Simulation summary

| Crystal | Space group | Theory | Result |
|---|---|---|---|
| K2Ba3Cu2Sb2S10 | #12 | r²SCAN+rVV10 | C46 -2.8 GPa |
| ScZr2Zn6 | #191 | r2SCAN | unscreened free-electron (Drude) plasma energy 4.02 eV; smallest eigenvalue of the unscreened plasma frequency tensor 3.57 eV; lowest volume plasmon energy Ep 15.04 eV; Q_LSP (−ε′/ε″) at 633 nm 0.17; solar absorptance at zero transmittance 46 %; visible light transmission (VLT) through a 10 nm film 36 % |
| Mn3OF8 | #2 | r²SCAN+U | Vzz at the O nucleus -11.8 ×10²¹ V/m²; O quadrupolar asymmetry parameter ηQ 0.92; magnitude of the O quadrupole coupling constant 7.27 MHz; highest pure quadrupole resonance frequency of oxygen 1.95 MHz |
| Mo2Si4O7(PO4)4 | #2 | r²SCAN+U | C44 40.4 GPa; C55 46.5 GPa; C66 16.3 GPa; C14 -12.8 GPa; C15 -0.5 GPa; C16 -11.6 GPa |
| MgHfAs2 | R-3m | r2SCAN | visible light transmission (VLT) through a 10 nm film 39 %; width of the hyperbolic region 0.00 eV; absorptive part ε2 of the interband dielectric function averaged from 800 to 2500 nm 4.9 |
| RhF4 | #14 | r²SCAN+rVV10 | Pugh's ductility index (B/G) 1.76; longitudinal sound velocity 3.69 km s⁻¹; transverse elastic wave velocity vt 2.10 km s⁻¹; Debye sound velocity vD 2.34 km s⁻¹; characteristic Debye temperature Θ 304 K; amorphous limit of the lattice thermal conductivity 0.84 W/m·K |
| C2H2BrN3Zn | P21/c | r²SCAN+rVV10 | valence-band hole effective mass at an angle of 20° to a 7.9 m_0; hole effective mass along the b axis 8.8 m_0; hole effective mass at 20° from the normal to the ab plane 20 m_0 |
| KYHgSe3 | #63 | r²SCAN+rVV10 | first-neighbor distance r(Hg–Se) 2.59 Å; first-neighbor distance r(Y–Se) 2.90 Å; first-neighbor distance r(K–Se) 3.30 Å |